First-principles data

Compound, Case, Method, Maximum PF/τ at 300 K [×10¹⁰ W/(m K² s)], Maximum PF/τ at 600 K [×10¹⁰ W/(m K² s)], Maximum PF/τ at 900 K [×10¹⁰ W/(m K² s)]
orthorhombic RuB2, p-type carriers, HSE06 + SOC, 0.047, 0.11, 0.15